At the vdW-DF-cx level, TiV$_{2}$Cu [#216] shows a unit cell volume of 213.7 Å³ and a number of formula units Z of 4.
At the GGA-PBEsol level, Ga4P2AsSb [P-4m2] shows a unit cell volume (8 atoms) of 181.5 Å³.